La6Pt13Zn4 [Im-3m]
functional: r²SCAN
energy above the convex hull: 0.0 meV atom⁻¹
atomisation energy per atom: 5.57 eV per atom
Fermi-level density of states: 0.43 per eV per atom
bare Sommerfeld coefficient: 23.5 mJ/(mol K²)
volumetric mass density: 13.13 g/cm³
ΔE_f with SOC: -1.037 eV per atom